Computed values

## CaMgAl (Imma)
HSE06 hybrid DFT results
unit cell volume: 295.5 Å³
number of formula units Z: 4
volume per atom: 24.63 Å³

## MnCo2Ga4 (No. 166)
r2SCAN meta-GGA results
unit cell volume (hexagonal axes, 21 atoms): 279.5 Å³

## MgPbO2 (No. 99)
rev-vdW-DF2 results
unit cell volume: 70.10 Å³
number of atoms in the cell: 4
volume per atom: 17.53 Å³

## Zn2PI (No. 122)
r2SCAN+rVV10 results
unit cell volume (16 atoms): 403.4 Å³
volume per atom: 25.21 Å³

## TiSiC2 (No. 8)
PET-OMAD-S (machine-learned potential) results
unit cell volume (16 atoms): 186.3 Å³

## AcSn2IBr6 (No. 11)
r2SCAN+rVV10 results
unit cell volume: 666.0 Å³
number of formula units Z: 2

## Y4Co7Sn6 (No. 229)
r2SCAN meta-GGA results
unit cell volume: 640.6 Å³
number of atoms in the cell: 34
volume per atom: 18.84 Å³

## Sb2SSe2 (No. 160)
r2SCAN+D3(BJ) results
unit cell volume (hexagonal axes, Z = 3): 391.9 Å³

## In4Au3P7 (No. 160)
PET-MAD-S 1.6 (machine-learned potential) results
unit cell volume (hexagonal axes): 987.7 Å³
number of formula units Z: 3

## corundum-type Rh2O3
HSE06 hybrid DFT results
unit cell volume (hexagonal axes): 312.3 Å³
number of formula units Z: 6

## SrPt3Ga2 (No. 191)
SCAN results
unit cell volume (6 atoms): 106.5 Å³

## tetragonal zircon BiVO4
PET-OMat-S (machine-learned potential) results
unit cell volume: 356.5 Å³
number of atoms in the cell: 24
volume per atom: 14.86 Å³

## L12 FePd3 (No. 221)
DFT-LDA results
unit cell volume (Z = 1): 54.36 Å³

## Cs4RbCa2As3 (No. 139)
PET-MAD-S 1.6+D3(BJ) (machine-learned potential) results
unit cell volume (20 atoms): 757.3 Å³

## LiFeSe2 (No. 122)
r2SCAN meta-GGA results
unit cell volume: 368.8 Å³
number of formula units Z: 4

## Ba4B11O20F (No. 36)
HSE06 hybrid DFT results
unit cell volume (Z = 4): 1764 Å³

## In3Ag (No. 139)
DFT (PBE) results
unit cell volume (Z = 2): 195.9 Å³

## chalcopyrite LiGaSe2
r2SCAN meta-GGA results
unit cell volume: 373.4 Å³
number of formula units Z: 4
volume per atom: 23.34 Å³

## HfSnSeS2 (Pnma)
r2SCAN+rVV10 results
unit cell volume (Z = 4): 491.0 Å³
volume per atom: 24.55 Å³

## TiCoNi4Al4 (No. 8)
DFT (PBEsol) results
unit cell volume (20 atoms): 238.4 Å³

## SrLu2Ga2O7 (No. 139)
r2SCAN meta-GGA results
unit cell volume: 279.1 Å³
number of formula units Z: 2

## Mo2CAs (No. 25)
MACE-MPA-0 (machine-learned potential) results
remark: doubtful: it relaxed to a cell whose proportions differ from the given one's by over 8%
unit cell volume (12 atoms): 159.1 Å³
volume per atom: 13.26 Å³

## In2GaPSb2 (P3m1)
r2SCAN meta-GGA results
unit cell volume (12 atoms): 358.2 Å³

## Co10Ni3Si30 (No. 166)
r2SCAN meta-GGA results
unit cell volume (hexagonal axes): 1695 Å³
number of atoms in the cell: 129
volume per atom: 13.14 Å³